CsLiHgTe2 [I-4m2, #119], Hg_Li by HSE06 (remark: further charges may be stable) -> transition level above valence band (+1/0) 1.49 eV, transition level below conduction band (+1/0) 0.01 eV
SrTiO3 [P4mm, #99], Va_Ti by HSE06 (remark: further charges may be stable; By its imaginary polar vibration the perfect crystal would distort at 0 K, and these numbers are for the undistorted form) -> transition level above valence band (+2/0) 1.03 eV, transition level below conduction band (+2/0) 2.33 eV, transition level above valence band (0/-4) 1.11 eV, transition level below conduction band (0/-4) 2.24 eV
La2NiCuZn4 [Amm2, #38] by r²SCAN -> resistivity times mean free path along worst axis 35.3 ×10⁻¹⁶ Ω m²
MgCuAu2 [P4/mmm, #123] by r²SCAN -> reflectance (450 nm) 69 %, reflectance (550 nm) 69 %, reflectance (633 nm) 77 %, reflectance (650 nm) 80 %
MnAl2 [Cmcm] by r²SCAN -> width of hyperbolic range 0.00 eV, mean interband ε2 from 800 to 2500 nm 41
Zr6ZnSn [Pm-3], (100) surface, ending in Zr over Zr2Sn by r²SCAN -> work function 3.17 eV
Sr3Fe2O5 [Immm, #71] by spin-polarised G₀W₀@HSE06 -> margin from the conduction edge up to the lowest empty d level by G0W0 from HSE06 1.63 eV
BaSrB2S5 [P1, #1] by GGA-PBEsol -> lowest optical phonon at the zone centre (negative if imaginary) 55.83 cm⁻¹, mean electronic relative permittivity 4.333, long-wavelength refractive index (mean over directions) 2.082
TiNbAs(101) [Pnma, #62] by r²SCAN -> surface energy 1.80 J/m2
MgIr4Ga3 [P4/mmm, #123] by r²SCAN -> volume 13.9 Å³/atom
FeCu2Ga [P4/mmm], on the lattice of FeNi2Ga by HSE06 -> net magnetic moment 0.66 μB/atom
HgH2S [C2/m, #12] by r2SCAN+rVV10 -> hole density of states mass 1.7 m_e, effective density of valence states at 300 K 5.5e+19 per cm³, distance to the next valence band 1.20 eV
ordered K0.8Na0.2F [R-3m, #166] by r²SCAN -> formation energy -2.91 eV/atom
DyPdIn [P-62m] by r²SCAN -> formation energy -0.91 eV/atom
C12H8MnN6O5 [P-1] by r2SCAN+rVV10 -> electron mass (at 19° from the normal to the ab plane) 3.2 m_e, electron mass (at 9° from [11−1]) 5.0 m_e, electron mass (at 9° from [1−10]) 39 m_e
B8O [Cm, #8] by r²SCAN -> nearest neighbours (B–O) 1.45 Å, nearest neighbours (B–B) 1.67 Å
SrMg2PtGe [I4mm, #107] by r²SCAN -> lattice constant a 4.450 Å, lattice constant c 11.35 Å
Ra2CaOsO6 [Fm-3m, #225] by r²SCAN -> interband ε2 (0.5 eV) 0.86, interband ε2 (0.75 eV) 0.20, interband ε2 (1 eV) 1.4, interband ε2 (1.25 eV) 5.1, interband ε2 (1.5 eV) 0.56, interband ε2 (2 eV) 0.64
Nb14IrPt [Cmmm, #65] by r²SCAN -> absorption of a small sphere in water (400 to 700 nm) 13 μm²/μm³, absorption of a small sphere in water (700 to 1350 nm) 3.0 μm²/μm³
BeCd4Te5(100) [Imm2, #44], 4.4 Å slab by r²SCAN -> surface energy 0.22 J/m2
BaAg2Sb2 [I4/mmm, #139] by TM -> density of states within about 0.4 eV of the Fermi level 0.377 states/eV per atom
Sr2Cu(PO4)2 [C2/m, #12], at 600 kelvin by r²SCAN -> lattice thermal conductivity 1.6 W/(m K), isotopically pure lattice thermal conductivity 1.6 W/(m K), lattice thermal conductivity in 100 nm grains 1.5 W/(m K), lattice thermal diffusivity 0.63 mm²/s, isochoric heat capacity 2.57 MJ/(m³ K), heat capacity weighted anharmonic linewidth percent of frequency 5.8
Hf2Te3 [P-1, #2] by r2SCAN+rVV10 -> nearest neighbours (Hf–Te) 2.79 Å
Ba2GaAl4Ge3 [P-4m2, #115] by r²SCAN -> permittivity at 633 nm (ε1) 6.3, permittivity at 633 nm (ε2) 22